According to HSE, the Ni_Mg defect in ordered Mg0.25Zn0.75S (No. 215) has a transition level above valence band (+1/0) of 0.09 eV, a transition level below conduction band (+1/0) of 3.48 eV, a transition level above valence band (0/-1) of 2.56 eV and a transition level below conduction band (0/-1) of 1.01 eV. According to r²SCAN+rVV10 with HSE06 band edges, the N_Te defect in GeMgTe2 (No. 166) has a transition level above valence band (0/-1) of 0.00 eV and a transition level below conduction band (0/-1) of 0.63 eV. According to HSE, the O_i defect in melt-quenched amorphous Zn20Sn20O60 (at.%) (mean value for the sites sampled) (remark: this method failed its lab check; a learned potential made the glass) has a transition level above valence band (+1/0) of 1.08 eV, a transition level below conduction band (+1/0) of 1.43 eV, a transition level above valence band (0/-1) of 2.39 eV, a transition level below conduction band (0/-1) of 0.12 eV, a transition level above valence band (-1/-2) of 1.46 eV and a transition level below conduction band (-1/-2) of 1.05 eV. At the r²SCAN+rVV10 with HSE06 band edges level, Cl on O's site in GeO (Pca21) (remark: further charges may be stable) shows a transition level above valence band (+1/-1) of 1.61 eV and a transition level below conduction band (+1/-1) of 1.11 eV. According to r²SCAN with HSE06 band edges, interstitial Ga in wurtzite GaAs (P63mc) (remark: further charges may be stable) has a transition level above valence band (+1/0) of 1.34 eV and a transition level below conduction band (+1/0) of 0.01 eV. At the HSE level, the N_S defect in ordered SrSe0.2S0.8 (No. 12) (on the 4i (0.2, 0, 0.3) site) (remark: further charges may be stable) shows a transition level above valence band (+2/0) of 0.80 eV, a transition level below conduction band (+2/0) of 2.49 eV, a transition level above valence band (0/-1) of 1.73 eV and a transition level below conduction band (0/-1) of 1.56 eV. According to r²SCAN with HSE06 band edges, the Ga_Mg defect in magnesium gallate (No. 91) (remark: further charges may be stable) has a transition level above valence band (+1/0) of 4.71 eV and a transition level below conduction band (+1/0) of 0.04 eV. At the HSE level, the Zr_Bi defect in bismuth oxyiodate (No. 29) shows a transition level above valence band (+1/-1) of 2.41 eV and a transition level below conduction band (+1/-1) of 1.13 eV. At the r²SCAN with HSE06 band edges level, the H_i defect in ruthenium sesquisilicide (No. 60) shows a transition level above valence band (+1/0) of 1.09 eV and a transition level below conduction band (+1/0) of 0.01 eV. At the HSE level, the C_i defect in zinc oxide (remark: further charges may be stable) shows a transition level above valence band (+4/+2) of 1.37 eV, a transition level below conduction band (+4/+2) of 1.16 eV, a transition level above valence band (+2/+1) of 1.75 eV and a transition level below conduction band (+2/+1) of 0.78 eV. According to r²SCAN with HSE06 band edges, the Cl_O defect in M-type lutetium tantalate (No. 15) (8f site at (0.16, 0.29, 0.66)) (remark: further charges may be stable) has a transition level above valence band (+1/0) of 4.23 eV and a transition level below conduction band (+1/0) of 1.49 eV. At the r²SCAN+rVV10 with HSE06 band edges level, the Sb_i defect in antimony trisulfide (No. 12) (remark: further charges may be stable) shows a transition level above valence band (+3/+1) of 0.89 eV and a transition level below conduction band (+3/+1) of 0.72 eV.